Calculated properties

tetragonal Ag1 Ga1 S4 Zn2 in I-42m; a photovoltaic cell's simulation (drift-diffusion, with HSE06's gap and AMSET on r2SCAN's bands); power conversion efficiency under lamp illumination 1.83 %; FF (lamp illumination) 82 %; Jsc/Pin under the lamp 14 mA/W; open-circuit voltage (VOC) under the lamp 1.63 V